First-principles data

When P-6m2 WC(11-20) on P-31m CaSb2O6(10-11) is calculated with r2SCAN+rVV10 with HSE06 band edges (remark: this method failed a lab check: a barrier's change between two metals on one substrate), the barrier height Φ$_{Bn}$ is 0.54 eV and the barrier height Φ$_{Bp}$ is 4.27 eV.